Calculated properties

Q: What does r2SCAN meta-GGA give for ErSnGe (Cmcm)?
A: The plasma frequency is 5.46 eV, the rms Fermi velocity is 8.28 ×10⁵ m/s, the resistivity times mean free path is 14.7 ×10⁻¹⁶ Ω m², the lowest plasma frequency is 3.70 eV, the highest plasma frequency is 6.75 eV and the resistivity times mean free path along best axis is 10.2 ×10⁻¹⁶ Ω m².

Q: What does HSE06 hybrid DFT give for Al at the Te position (Al(Te)) in a-TeO2 (average over sites) (remark: this method missed its lab check; a learned potential made the glass; only 1 of 6 sites gave a value)?
A: The vertical level above valence band (charge 0 to -1) is 2.65 eV and the vertical level below conduction band (charge 0 to -1) is 1.26 eV.

Task: estimate the HSE06+D3(BJ) result for BiN2F5 (Immm).
Answer: lowest optical phonon at the zone centre (negative if imaginary) 37.19 cm⁻¹

Task: estimate the r²SCAN+SOC result for electrons in MgZnSnSe4 (I-4).
Answer: highest power factor over relaxation time (300 K) 4.8 ×10¹⁰ W/(m K² s), highest power factor over relaxation time (600 K) 14 ×10¹⁰ W/(m K² s) and highest power factor over relaxation time (900 K) 24 ×10¹⁰ W/(m K² s)

Task: estimate the r²SCAN+rVV10 and r²SCAN result for GeOSe (P21/c).
Answer: electron Frohlich coupling 0.820, electron polaron binding 40 meV, electron polaron mass 0.38 m_e, hole Frohlich coupling 2.15, hole polaron binding 106 meV and mean longitudinal polar phonon 47 meV

Task: estimate the r2SCAN meta-GGA result for La2Ni3AuSn4 (P-4m2).
Answer: electrons per atom (filled shells, Au 5d) 9.6, band centre from the Fermi level (filled shells, Au 5d) -5.20 eV, electrons per atom (filled shells, Sn 5s) 1.4, band centre from the Fermi level (filled shells, Sn 5s) -7.72 eV, electrons per atom (filled shells, Sn 5p) 2.9 and band centre from the Fermi level (filled shells, Sn 5p) -2.93 eV

Q: What does r²SCAN+rVV10 give for CsHgI3 (C2/m)?
A: The formation energy is -0.93 eV per atom.

Q: What does r2SCAN meta-GGA give for Zn3(PO4)2 (P21/c)?
A: The distance to the next valence band is 0.34 eV.

Q: What does r2SCAN meta-GGA give for Pd2HfSn (Pmmn)?
A: The mean Bader charge (Pd) is -0.90 e, the mean Bader charge (Hf) is 1.72 e and the mean Bader charge (Sn) is 0.08 e.

Q: What does r²SCAN+U+rVV10 give for TlMnCrCl6 (P312)?
A: The site moments (Mn) is 4.49 μB and the site moments (Cr) is 2.76 μB.

Task: estimate the PBE0 result for the B–N complex (B(Si)–N(O)) in alpha-quartz silicon dioxide (P3221).
Answer: binding energy (positive if they attract) (B_Si(0) + N_O(+1) → B_Si–N_O(+1)) 2.84 eV, binding energy (positive if they attract) (B_Si(0) + N_O(0) → B_Si–N_O(0)) 1.73 eV, binding energy (positive if they attract) (B_Si(-1) + N_O(0) → B_Si–N_O(-1)) 0.23 eV and binding energy (positive if they attract) (B_Si(-1) + N_O(-1) → B_Si–N_O(-2)) -1.77 eV

Task: estimate the r²SCAN+rVV10 result for the (10-13) surface of AlGeTe3 (P-31m).
Answer: surface energy 0.24 J/m²

Task: estimate the r²SCAN+SOC result for n-type carriers in NaCdVO4 (Cmcm).
Answer: Seebeck coefficient at 900 K (doping 1e+18 per cm³) -852 μV/K, Seebeck coefficient at 900 K (doping 1e+19 per cm³) -654 μV/K, Seebeck coefficient at 900 K (doping 1e+20 per cm³) -456 μV/K and Seebeck coefficient at 900 K (doping 1e+21 per cm³) -259 μV/K

Q: What does r²SCAN+rVV10 give for C6H8N4O2 (P21/c)?
A: The bulk over shear modulus is 1.58, the longitudinal sound speed is 5.45 km/s, the transverse sound speed is 3.19 km/s, the mean sound speed is 3.54 km/s, the Debye temperature is 533 K and the minimum lattice thermal conductivity is 1.7 W/(m K).

Q: What does r²SCAN shifted to the HSE06 gap give for La2MoSiO8 (P21/c)?
A: The refractive index at long wavelengths is 2.01, the electronic permittivity is 4.04, the refractive index at 589 nm is 2.05, the birefringence at long wavelengths is 0.038, the birefringence at 589 nm is 0.043 and the Abbe number is 32.

Task: estimate the r²SCAN+rVV10 result for FrMnCmSe3 (Cmcm).
Answer: energy above hull 0.0 meV/atom, density 6.63 g/cm³, net moment 0.00 μB per formula unit and formation energy with spin-orbit coupling -1.594 eV/atom